crystal	symmetry	case	method	result	observed
TiAuAl	P63/mmc	-	r²SCAN, from the optical spectrum	free-carrier plasma frequency ω_p 2.86 eV	-
Ag2BaSe2	P-3m1	carriers: electrons	HSE06 with spin-orbit coupling where it matters	electron effective mass 0.17 m_0	-
AlRu2B2	Cmmm	-	DFT-PBE	calculated density 7.80 g cm⁻³; energy relative to the most stable decomposition products 110 meV atom⁻¹; cohesive energy (E_coh) 6.24 eV per atom; DOS at E_F 0.34 per eV per atom	-
HfTiO4	P21212	(010) surface, 7.6 Å film	TPSS	E_vac − E_CBM 3.73 eV	-
calcite-type gallium borate	R-3c	-	DFT-r2SCAN	ε_inf 3.46; lowest Γ-point optical vibrational wavenumber 223 1/cm; highest optical phonon frequency for q → 0 including the nonanalytic term 1421 1/cm	-
manganese aluminum oxide spinel	-	-	optB86b-vdW+U	magnetic moment per atom 0.00 μB per atom	-
TaTiHoO6	Pna21	-	DFT-r2SCAN	bulk modulus 200 GPa	-
Zn2Zr	P6/mmm	-	DFT-r2SCAN	calculated density 7.21 g cm⁻³; energy relative to the most stable decomposition products 23 meV atom⁻¹; cohesive energy (E_coh) 3.22 eV per atom; DOS at E_F 0.70 per eV per atom	Zn2Zr (cubic, Fd-3m): density = 7.16 g/cm³
CdBaTe2	Cmc21	-	vdW-DF-cx	magnetic moment per atom 0.00 μB per atom	-
NaLi4	I4/mmm	-	PBEsol with the coupling to phonons	electronic heat capacity coefficient γ_el 7.15 mJ/(mol K²)	-
Al2OsThP	I4mm	-	DFT-r2SCAN	calculated density 8.97 g cm⁻³; cohesive energy (E_coh) 5.75 eV per atom; DOS at E_F 0.37 per eV per atom	-
lanthanum pentanickel	F-43m	double counting: fixed, kelvin: 600	PBEsol+DMFT at 600 K with a fixed double counting	relative DMFT spectral weight of the magnetic ions at the poorer gap edge (taken as 0 for no gap or a gap set by a wide band) 0.0 %	-
C14 Laves phase BaNa2	-	-	PBEsol with the coupling to phonons	electronic heat capacity coefficient γ_el 5.13 mJ/(mol K²)	-
Hg4OF6	P63mc	-	DFT-r2SCAN	calculated density 9.81 g cm⁻³; energy relative to the most stable decomposition products -1 meV atom⁻¹; cohesive energy (E_coh) 2.31 eV per atom	-
lead tetrafluoride	I-42m	-	DFT-r2SCAN	calculated density 7.84 g cm⁻³; cohesive energy (E_coh) 3.26 eV per atom	PbF4 (I4/mmm): density = 6.7 g/cm³, cohesive energy = 3.02 eV per atom (heats of formation)
rhombohedral molybdenum(IV) sulfide	-	2D sheet, 4 ML	PET-OMat-S+D3(BJ) (machine-learned potential)	cleavage energy 0.47 J/m²	-